First-principles data

According to vdW-DF2, orthorhombic CaGeO3 perovskite has a C33 of 255 GPa, a C44 of 94.5 GPa and a C66 of 116 GPa. According to HSE, K2HgGeSe4 (space group I-42m, No. 121) has a C33 of 72.47 GPa, a C44 of 6.35 GPa, a Hill-averaged Poisson ratio of 0.287, a longitudinal wave speed cL in a polycrystal of 2.696 km/s, a polycrystalline shear wave velocity of 1.474 km/s and a Debye temperature from elastic wave velocities of 160.0 K. At the HSE level, Ca4GdO(BO3)3 (space group Cm, No. 8) shows a C33 of 166 GPa, a C44 of 32.0 GPa and a C66 of 53.2 GPa. At the HSE level, BaZn3Al (space group I4mm, No. 107) shows a C33 of 54.31 GPa, a C44 of 26.19 GPa, a Hill-averaged Poisson ratio of 0.293, a longitudinal wave speed cL in a polycrystal of 3.733 km/s, a polycrystalline shear wave velocity of 2.021 km/s and a Debye temperature from elastic wave velocities of 235.7 K. At the GGA-PBEsol level, Ti3Pd2 (space group I4/mmm, No. 139) shows a C33 of 182.0 GPa, a C44 of 82.89 GPa, a ħω_p (directional average) of 3.714 eV, a ħω_p,ab of 4.102 eV, an intraband plasma frequency ωp (E ∥ c) of 2.780 eV and a direction-averaged resistivity scaling figure of merit (ρ0λ) of 10.20 10⁻¹⁶ Ω m². At the r²SCAN+D3 level, orthorhombic NiSi (space group Pnma, No. 62) shows a C33 of 257 GPa, a C44 of 127 GPa and a C66 of 149 GPa. According to HSE, SrHfPt (space group P4/nmm, No. 129) has a C33 of 56.53 GPa, a C44 of 21.49 GPa, a Hill-averaged Poisson ratio of 0.296, a longitudinal wave speed cL in a polycrystal of 3.105 km/s, a polycrystalline shear wave velocity of 1.671 km/s and a Debye temperature from elastic wave velocities of 183.9 K. According to rev-vdW-DF2, Al4SeS3Cl4 (space group P3m1, No. 156) has a C33 of 30.87 GPa, a C44 of 5.25 GPa, a largest normal-mode wavenumber at the simulation cell's Brillouin-zone center of 561.1 cm-1, an AlSCl–AlSeCl mixing energy (P3m1 endmembers as reference) of 2.188 meV per atom and a Hill-averaged Poisson ratio of 0.271. At the r²SCAN level, RbCuC2 (space group P42/mmc, No. 131) shows a C33 of 17.92 GPa, a C44 of 3.14 GPa and a Hill-averaged Poisson ratio of 0.303. According to r²SCAN+D3, Mg10Si3O14(OH)4 (space group Pnn2, No. 34) has a C33 of 300 GPa, a C44 of 96.6 GPa and a C66 of 96.7 GPa. According to vdW-DF-cx, corundum-type Cr2O3 has a C33 of 341 GPa, a C44 of 150 GPa and a C66 of 85.3 GPa. Experimentally, it has a C33 of 362 GPa (eskolaite, 298 K) and a C44 of 159 GPa (eskolaite, 298 K). At the GGA-PBEsol level, Ba2Pd6AlSb (space group R-3m, No. 166) shows a C33 of 106.7 GPa, a C44 of 7.99 GPa, a Hill-averaged Poisson ratio of 0.415, a longitudinal wave speed cL in a polycrystal of 3.650 km/s, a polycrystalline shear wave velocity of 1.393 km/s and a Debye temperature from elastic wave velocities of 165.9 K. According to HSE03, BaPd3Ga4 (space group P4/mmm, No. 123) has a C33 of 97.10 GPa, a C44 of 21.36 GPa and a Hill-averaged Poisson ratio of 0.392. At the revPBE level, orthorhombic CrAs shows a C33 of 138 GPa, a C44 of 47.4 GPa and a C66 of 97.7 GPa. At the rev-vdW-DF2 level, chalcopyrite ZnGeAs2 (space group I-42d, No. 122) shows a C33 of 95.2 GPa, a C44 of 49.3 GPa and a C66 of 48.4 GPa. At the GGA-PBEsol level, Pd3Cd (space group P63/mmc, No. 194) shows a C33 of 270.0 GPa, a C44 of 36.96 GPa, a Hill-averaged Poisson ratio of 0.380, a longitudinal wave speed cL in a polycrystal of 4.401 km/s, a polycrystalline shear wave velocity of 1.934 km/s and a Debye temperature from elastic wave velocities of 260.6 K.